Calculated properties

r²SCAN run on Ag2ZnAl3 [P63/mmc] finished: states at the Fermi level = 0.34 per eV per atom
HSE06+D3 run on monoclinic TaOI2 [C2/m], two-dimensional crystal, 2-layer-thick film finished: cleavage energy = 0.18 J/m2
r2SCAN with HSE06 band edges run on Tm3B5O12 [Pmna], Zr on Tm's site, site 4e at 0.13 0 0 (remark: 4f levels left out) finished: transition level above valence band (+1/0) = 4.91 eV, transition level below conduction band (+1/0) = 2.26 eV, transition level above valence band (0/-1) = 7.09 eV, transition level below conduction band (0/-1) = 0.08 eV
HSE run on non-crystalline Ge33.33O66.67, Mn dopant on a Ge site (remark: this method missed its lab check; a learned potential made the glass; only 2 of 6 sites gave a value) finished: standard deviation over sites of the vertical level above valence band (charge -1 to -2) = 0.09 eV
r2SCAN with HSE06 band edges run on half-Heusler NbRuSb [F-43m], Nb monovacancy finished: emission width at 300 K (hole capture at charge -2) = 0.24 eV
r2SCAN+rVV10 run on tetragonal TiVCo2Sb2 [P-4m2] finished: density of states within about 0.2 eV of the Fermi level = 0.421 states/eV per atom, spin polarisation near the Fermi level = 98.33 %, largest spin moment on one atom = 1.558 μB
r²SCAN run on hexagonal DyZn5 [P6/mmm] finished: interband ε2 (0.5 eV) = 35, interband ε2 (0.75 eV) = 18, interband ε2 (1 eV) = 19, interband ε2 (1.25 eV) = 20, interband ε2 (1.5 eV) = 25, interband ε2 (2 eV) = 23
r²SCAN run on tetragonal ZrRh2Zn [P4/mmm] finished: field gradient Vzz (Zn) = 0.02 ×10²¹ V/m²
r2SCAN+U run on Zn2Ni2O3(O2) [R-3m] finished: density = 6.36 g/cm³
r²SCAN run on rhombohedral KSnP [R3m] finished: formation energy = -0.44 eV/atom
r²SCAN run on amorphous Mo54B40W6 (remark: a learned potential made the glass) finished: density = 9.31 g/cm³
r²SCAN run on rhombohedral Ba3Y4O9 [R32] finished: shear modulus = 50 GPa, Young's modulus = 131 GPa
r2SCAN+U run on InAlCr2O6 [R3] finished: theoretical least direct gap = 2.88 eV
r2SCAN with HSE06 band edges run on trigonal Ag2GaAlO4 [P-3m1], O monovacancy, 2d position (1/3, 2/3, 0.08), host decomposition products as chemical reservoirs (remark: further charges may be stable) finished: formation energy with Fermi level in mid gap = 3.11 eV
CHGNet 0.3.0 (machine-learned potential) run on Pt4AlGa3Ge4 [P-43m], -1% uniaxial strain along [001] finished: lowest optical phonon at the zone centre (negative if imaginary) = -44.90 cm⁻¹
HSE run on tetragonal ScSbS [P4/nmm] (remark: without LO-TO splitting) finished: highest zone-center phonon = 305 cm-1